When Cu₂V₃Sb(PO₄)₆ (P1, No. 1) is calculated with r2SCAN+U, the density is 3.61 g/cm³. We ran r2SCAN+rVV10 on amorphous germanium-arsenic-selenium (38 at.% Ge, 7 at.% As and 55 at.% Se) (remark: a learned potential made the glass) and found that its density is 4.52 g/cm³. We ran r2SCAN+rVV10 on Rb₃SmSb₂ (Ibam, No. 72) (no spin) and found that its density is 3.86 g/cm³. We ran r2SCAN meta-GGA on BaZr₆Pb (Cmcm, No. 63) and found that its density is 6.74 g/cm³, its energy above competing phases is 75 meV/atom, its cohesive energy is 5.00 eV/atom and its states at Fermi level is 1.07 per eV per atom.